compound & space group & case & functional & volume [Å³/atom] \\
\hline
NaHS (sodium hydrosulfide) & I4/m & -1.2% biaxial strain in the (001) plane & DFT-LDA & 15.3 \\